Computed values

Y2Rh3Ga (R-3m) by r2SCAN -> interband ε_2 at 0.5 eV 42, interband ε_2 at 0.75 eV 28, interband ε_2 at 1 eV 31, interband ε_2 at 1.25 eV 38, interband ε_2 at 1.5 eV 35, interband ε_2 at 2 eV 24
Mn2Ni2IrPtAl2 (P-4m2) by r2SCAN -> worst-axis ρ_0λ 11.5 ×10⁻¹⁶ Ω m², spin polarisation of the current 59 %
Ag3AuC4N4S4 (Pm) by PBEsol -> theoretical density 3.925 g cm⁻³, mean distance to the closest neighbouring atom 1.528 Å, lattice constant a 6.989 Å, cell length b 4.040 Å, cell parameter along the c axis 11.28 Å, cell angle beta (conventional cell) 91.16 deg
SrCa5O6 (C2/m), Sr_{Ca}, site 4g at 0 0.33 0, in the growth that favours it most by r2SCAN with HSE06 band edges -> E_form at the VBM (q = 0) 0.19 eV
Sr2NbO4 (I4/mmm) by r2SCAN -> spin polarization of the current (negative for minority spin) 0.00 %, minimum plasma frequency over all directions 0.30 eV, ħω_p (largest principal component) 3.60 eV, ρλ figure of merit 28.3 10⁻¹⁶ Ω m², ρλ along the best axis 18.9 10⁻¹⁶ Ω m², RMS Fermi velocity v_F,rms 4.60 10⁵ m/s
La4CuAg3 (P4/mmm) by r2SCAN (remark: metallic, and in good metals electrons carry most of the heat) -> bulk-to-shear modulus ratio 2.92, v_l 3.30 km/s, transverse wave speed c_T 1.60 km/s, average acoustic velocity 1.80 km/s, Debye temperature (Θ_D) 179 K, κ_L,min 0.40 W/m·K
BaYCuTe2Se (Cmcm) by r2SCAN+rVV10 -> mean on-site interatomic force constant (IFC) for Ba 60 N/m, mean on-site interatomic force constant (IFC) for Y 107 N/m, mean on-site interatomic force constant (IFC) for Cu 43 N/m, mean on-site interatomic force constant (IFC) for Te 91 N/m, mean on-site interatomic force constant (IFC) for Se 97 N/m
X2-Lu2SiO5, Lu_{i} by r2SCAN with HSE06 band edges -> acceptor ionization energy (0/-) 5.88 eV, trap depth E_c − E_t (0/-) 0.37 eV
Tl4OBr2 (P21/m) by r2SCAN+rVV10 -> energy above the ground-state hull 13 meV per atom, cohesive energy of the solid 3.00 eV atom⁻¹, theoretical density 7.97 g cm⁻³, formation energy E_f calculated with spin–orbit coupling (SOC) -0.747 eV atom⁻¹
TbOs2 (P63/mmc), recoil-free γ-ray resonance absorption by osmium-189 by r2SCAN -> average isomer shift relative to a ¹⁸⁹Ir source -1.40 mm/s
YWB4 (P6/mmm) by optB88-vdW (remark: doubtful: it includes the strain energy of another functional's geometry) -> formation enthalpy -0.47 eV atom⁻¹
Li(O2)4 (R-3m) by r2SCAN -> bulk modulus 20 GPa
La2Zr2O7 (C2/m), La_{i}, in the growth that favours it most by r2SCAN with HSE06 band edges (remark: further charges may be stable) -> E_form at the VBM (q = +3) -9.20 eV, E_form at the VBM (q = +2) -5.35 eV, E_form at the VBM (q = +1) -0.92 eV, E_form at the VBM (q = 0) 4.50 eV, E_form at the VBM (q = -2) 14.94 eV
V2Ni3Pd2 (C2/m) by r2SCAN -> magnitude of C_Q(Pd) 37.2 MHz, highest Pd NQR frequency 9.94 MHz
Ta2Co12P7 (P-6) by r2SCAN -> worst-axis ρ_0λ 69.7 ×10⁻¹⁶ Ω m², spin polarisation of the current 77 %
La3Ag2Zn2 (Immm) by r2SCAN -> absorption cross section per unit volume of a small sphere in water from 400 to 700 nm 28 μm²/μm³, absorption cross section per unit volume of a small sphere in water from 700 to 1350 nm 4.1 μm²/μm³
Al2GeS (I-42d), at 4 GPa by mBJ -> conduction-band effective mass 0.34 m₀
Sc6CrGa2 (P-62m) by r2SCAN -> V_zz at the Cr nucleus 3.79 ×10²¹ V/m², quadrupole asymmetry parameter for chromium 0.00, magnitude of C_Q(Cr) 13.7 MHz, highest Cr NQR frequency 6.87 MHz, V_zz at the Ga nucleus 11.2 ×10²¹ V/m², quadrupole asymmetry parameter for gallium 0.00
Sc5AuGa2 (I4/mcm) by r2SCAN -> Ga 4p electron count per atom (filled states) 2.8, band center ε_4p − E_F of occupied Ga states -2.05 eV
YCo3Cu2 (P6/mmm) by r2SCAN with spin–orbit coupling -> Co orbital moment for magnetization along the c axis 0.067 μB, Co orbital magnetic moment (spin quantization axis along a) 0.065 μB
NdGeSbO6 (P312) by r2SCAN (remark: 4f moments left out) -> magnetization M 0.00 μ_B/atom
Ca2SeF2 (P-3m1) by PBEsol (remark: doubtful) -> directionally averaged hole effective mass (harmonic mean) 0.846 m₀
1T-CrS2 by r2SCAN+rVV10 -> real part ε_1 of the complex permittivity for 633 nm light 5.2, ε″(633 nm) 6.7
Hf3CO2 (Immm) by OFR2 -> average DOS within approximately ±0.2 eV of the Fermi level 0.303 states/eV per atom
zirconium (10-11)/cubic cadmium sulfide (110) by r2SCAN+rVV10 -> minimum interfacial distance 2.45 Å, interface dipole barrier -0.794 eV
YRuGa2 (P21/m) by r2SCAN -> Y 4d partial density of states at the Fermi level per eV per Y atom 0.42, Ru 4d partial density of states at the Fermi level per eV per Ru atom 0.72, Ga 4s partial density of states at the Fermi level per eV per Ga atom 0.036, Ga 4p partial density of states at the Fermi level per eV per Ga atom 0.30
Dy3InN (Pm-3m) by r2SCAN (remark: metallic, and in good metals electrons carry most of the heat) -> bulk-to-shear modulus ratio 1.34, v_l 4.53 km/s, transverse wave speed c_T 2.77 km/s, average acoustic velocity 3.06 km/s, Debye temperature (Θ_D) 325 K, κ_L,min 0.71 W/m·K
Ir2GaAl (P4/mmm) by PET-OMAD-S (machine-learned potential) -> mean atomic volume 13.5 Å^3/atom
Pr2O2Se (P-3m1), at 600 K by r2SCAN -> median mean free path of heat-carrying phonons 22 nm, median group velocity v_g of the heat carriers 2.5 km/s, median lifetime of the phonons responsible for heat conduction 9.0 ps
glassy TiLaOx (Ti:La = 68:32) by r2SCAN (remark: a learned potential made the glass) -> static dielectric constant 29.423
Rb2KScF6 (I4/m), electron carriers by r2SCAN with spin–orbit coupling -> Seebeck coefficient α for a doping density of 1e+18/cm³ at 600 K -505 μV K⁻¹, Seebeck coefficient α for a doping density of 1e+19/cm³ at 600 K -309 μV K⁻¹, Seebeck coefficient α for a doping density of 1e+20/cm³ at 600 K -133 μV K⁻¹, Seebeck coefficient α for a doping density of 1e+21/cm³ at 600 K -42 μV K⁻¹
InAl4Sb5 (I-4) by PBEsol (remark: doubtful) -> conduction-band effective mass 0.16 m₀